tetragonal SnAs (100) surface (I4mm), 5.9 Å slab by PBEsol => N(E) within ~0.2 eV of EF 0.651 states/eV per atom
cubic Ca8Pt (Fm-3m) by r²SCAN (remark: doubtful) => N(E) within ~0.2 eV of EF 0.853 states/eV per atom
tetragonal Mn8Sn (I4/mmm), uniaxial strain ε = +1% along [001] by OFR2 => N(E) within ~0.2 eV of EF 1.110 states/eV per atom
tetragonal Sr2FeTaO6 (P4/mmm), +3% (001) biaxial strain by vdW-DF-cx => N(E) within ~0.2 eV of EF 0.311 states/eV per atom, degree of spin polarisation around EF -44.33 %, maximum local spin moment 3.156 Bohr magnetons
B2 CoHf (Pm-3m) by HISS (remark: not the ground state) => N(E) within ~0.2 eV of EF 0.226 states/eV per atom, degree of spin polarisation around EF 83.80 %, maximum local spin moment 1.737 Bohr magnetons
orthorhombic Ca3Ni2O5 (Cmmm) by BEEF-vdW => N(E) within ~0.2 eV of EF 0.455 states/eV per atom, degree of spin polarisation around EF -32.56 %, maximum local spin moment 0.145 Bohr magnetons
full-Heusler YPd2Sn by PBEsol => N(E) within ~0.2 eV of EF 0.508 states/eV per atom, ⟨vF⟩ 5.070 10⁵ m/s
trigonal HfNbCSn (P-3m1) by PBEsol => N(E) within ~0.2 eV of EF 0.354 states/eV per atom
tetragonal YZr2Al4 (I4/mmm) by PBEsol => N(E) within ~0.2 eV of EF 1.004 states/eV per atom
Hf2VPt (P4/mmm) by HSE06 => N(E) within ~0.2 eV of EF 0.787 states/eV per atom, ⟨vF⟩ 4.626 10⁵ m/s
HfTaAg (P4/nmm), (100) surface, 13.5 Å film by MS-PBEl => N(E) within ~0.2 eV of EF 0.912 states/eV per atom
HgGeSe (P3m1) by r2SCAN+rVV10 => N(E) within ~0.2 eV of EF 0.147 states/eV per atom
WV2S6 (R-3) by rVV10+SOC => N(E) within ~0.2 eV of EF 0.666 states/eV per atom
orthorhombic In2S2Te (Immm) by revTPSS => N(E) within ~0.2 eV of EF 0.226 states/eV per atom
TaW4S8Se2 (Cm), sheet, 1 layer by HISS => N(E) within ~0.2 eV of EF 0.152 states/eV per atom
IrRh2Zn (I4/mmm) by LDA => N(E) within ~0.2 eV of EF 0.748 states/eV per atom, ⟨vF⟩ 3.551 10⁵ m/s
tetragonal HfFe6Ir (P4/mmm) by r²SCAN => N(E) within ~0.2 eV of EF 0.507 states/eV per atom, degree of spin polarisation around EF -24.04 %, maximum local spin moment 2.809 Bohr magnetons
trigonal Ru3RhPt2 (P3m1) by LDA => N(E) within ~0.2 eV of EF 1.110 states/eV per atom
orthorhombic Cr2InB2 (Cmmm), uniaxial strain ε = +3% along [010] by PBEsol => N(E) within ~0.2 eV of EF 0.709 states/eV per atom, E_strained − E_unstrained 5.239 meV atom⁻¹, longitudinal stress in uniaxial tension (+) or compression (−) 5.131 GPa
orthorhombic In2Ga3As2Bi3 (Imm2), -1.5% (001) biaxial strain by PBEsol => N(E) within ~0.2 eV of EF 0.123 states/eV per atom, E_strained − E_unstrained 2.965 meV atom⁻¹, half-trace of the in-plane stress tensor (compression negative) -0.987 GPa
tetragonal HfPd6Zn (P4/mmm), +1.5% (001) biaxial strain by PBEsol => N(E) within ~0.2 eV of EF 0.805 states/eV per atom, E_strained − E_unstrained 3.048 meV atom⁻¹, half-trace of the in-plane stress tensor (compression negative) 2.121 GPa
TiRhAl2 (P-6m2), on the lattice of TiAgAl2 by LAK => N(E) within ~0.2 eV of EF 0.817 states/eV per atom, ⟨vF⟩ 3.027 10⁵ m/s
rhombohedral Au2InSn (11-20) surface (R3m), 4.0 Å slab by HISS (remark: doubtful) => N(E) within ~0.2 eV of EF 0.382 states/eV per atom
monoclinic Hf3SSe3Te2 (Cm) by rev-vdW-DF2 => N(E) within ~0.2 eV of EF 0.130 states/eV per atom